Computed values

compound	space group	case	theory	remark	ΔH_sol (elemental solute reference) [eV]
L12 Ni3Fe	Pm-3m	Bi in dilute solid solution	r2SCAN	it replaces Fe; with a chemical potential of -0.51 eV for the replaced atom	1.67
ZrCu2Zn	Fm-3m	dilute Mn solute	r2SCAN	it replaces Zn; with a chemical potential of -0.35 eV for the replaced atom	0.24